Task: estimate the r2SCAN+rVV10 result for La3AsTe2 in C2/m.
Answer: ρλ along the worst axis 29.0 ×10⁻¹⁶ Ω m²

Task: estimate the DFT (r2SCAN) result for tetragonal Cu2DyGe2 in I4/mmm, no. 139.
Answer: ρλ along the worst axis 18.5 ×10⁻¹⁶ Ω m²

Q: What does DFT (r2SCAN) give for orthorhombic AuGe in Fddd, no. 70?
A: The ρλ along the worst axis is 9.78 ×10⁻¹⁶ Ω m².

Task: estimate the DFT (r2SCAN) result for orthorhombic Al3Sc2Zn in Fmmm, no. 69.
Answer: ρλ along the worst axis 17.3 ×10⁻¹⁶ Ω m²

Task: estimate the DFT (r2SCAN) result for orthorhombic CuRh2Ti3 in Cmmm, no. 65.
Answer: ρλ along the worst axis 16.9 ×10⁻¹⁶ Ω m²

Task: estimate the DFT (r2SCAN) result for orthorhombic La7Pt2Te2 in Imm2, no. 44.
Answer: ρλ along the worst axis 55.2 ×10⁻¹⁶ Ω m² and current spin polarization -3 %

Task: estimate the DFT (r2SCAN) result for monoclinic RhTe2 in C2/m, no. 12.
Answer: ρλ along the worst axis 176 ×10⁻¹⁶ Ω m²

Q: What does DFT (r2SCAN) give for hexagonal AlScSi in P-62m, no. 189?
A: The ρλ along the worst axis is 29.8 ×10⁻¹⁶ Ω m².

Q: What does DFT (r2SCAN) give for rhombohedral Rh3SbZn3 in R-3m, no. 166?
A: The ρλ along the worst axis is 19.2 ×10⁻¹⁶ Ω m².

Task: estimate the DFT (r2SCAN) result for LaCu2Ga2 in I4/mmm.
Answer: ρλ along the worst axis 18.0 ×10⁻¹⁶ Ω m²

Task: estimate the DFT (r2SCAN) result for tetragonal Ga3Mg4Pd in P4/mmm, no. 123.
Answer: ρλ along the worst axis 10.3 ×10⁻¹⁶ Ω m²

Task: estimate the DFT (r2SCAN) result for tetragonal Si2Ta3 in P4/mbm, no. 127.
Answer: ρλ along the worst axis 22.6 ×10⁻¹⁶ Ω m²

Task: estimate the DFT (r2SCAN) result for CsRbAu2Hg2 in P-3m1.
Answer: ρλ along the worst axis 54.7 ×10⁻¹⁶ Ω m²

Q: What does DFT (r2SCAN) give for tetragonal La4Ni3RuSi4 in P-4m2, no. 115?
A: The ρλ along the worst axis is 51.3 ×10⁻¹⁶ Ω m² and the current spin polarization is -3 %.

Q: What does DFT (r2SCAN) give for monoclinic RhY2Zn in P2_1/m, no. 11?
A: The ρλ along the worst axis is 29.2 ×10⁻¹⁶ Ω m².

Task: estimate the DFT (r2SCAN) result for ScRuPdAl in Pmmm.
Answer: ρλ along the worst axis 37.4 ×10⁻¹⁶ Ω m²

Q: What does DFT (r2SCAN) give for tetragonal As2Ni7Sb in I4/mmm, no. 139?
A: The ρλ along the worst axis is 31.0 ×10⁻¹⁶ Ω m².

Q: What does r2SCAN+rVV10 give for orthorhombic Sb2Tb in Cmce, no. 64?
A: The ρλ along the worst axis is 151 ×10⁻¹⁶ Ω m².

Task: estimate the DFT (r2SCAN) result for Y3PdN in Cmcm.
Answer: ρλ along the worst axis 70.4 ×10⁻¹⁶ Ω m² and current spin polarization 21 %

Task: estimate the DFT (r2SCAN) result for orthorhombic B2VZr in Amm2, no. 38.
Answer: ρλ along the worst axis 30.1 ×10⁻¹⁶ Ω m²

Task: estimate the DFT (r2SCAN) result for tetragonal Al4AuPt3Sr2 in P-4m2, no. 115.
Answer: ρλ along the worst axis 27.7 ×10⁻¹⁶ Ω m²

Task: estimate the DFT (r2SCAN) result for orthorhombic Ag3Au2Ba8 in Cmmm, no. 65.
Answer: ρλ along the worst axis 31.1 ×10⁻¹⁶ Ω m² and current spin polarization 7 %

Task: estimate the DFT (r2SCAN) result for orthorhombic Al4Pd2ScSr in Amm2, no. 38.
Answer: ρλ along the worst axis 20.0 ×10⁻¹⁶ Ω m²

Q: What does DFT (r2SCAN) give for trigonal Pt8SrY3 in P3m1, no. 156?
A: The ρλ along the worst axis is 23.2 ×10⁻¹⁶ Ω m².